Simulation summary

Within EAM (force field), FeNi5Al2 in I4/mmm is found to have a polycrystalline shear modulus in the Voigt-Reuss-Hill approximation of 36.88 GPa, an isotropic Young's modulus in the Voigt–Reuss–Hill (VRH) scheme of 98.00 GPa, an elastic stiffness constant C11 of 156.3 GPa, an elastic stiffness constant C12 of 42.84 GPa, an elastic stiffness constant C13 of 85.16 GPa and an elastic stiffness constant C33 of 118.9 GPa.
Pd3PtSn in Pnma was studied in DFT (r2SCAN), where its ρλ product along the least favorable axis equals 23.4 ×10⁻¹⁶ Ω m².
HgMn3SeTe3 in P3m1 was studied in PET-OMat-S (machine-learned potential) (remark: not the ground state), where its elastic stiffness constant C44 equals 11.17 GPa, its VRH Poisson's ratio equals 0.358, its polycrystalline longitudinal sound velocity equals 3.070 km/s, its transverse sound velocity vt of the polycrystalline aggregate equals 1.444 km/s and its elastic-constant Debye temperature TD equals 153.0 K.
FeVF6 in R-3 was studied in r2SCAN+U shifted to the HSE06 gap, where its n⊥c (λ = 589 nm) equals 1.77 and its refractive index along the c axis at 589 nm equals 1.80.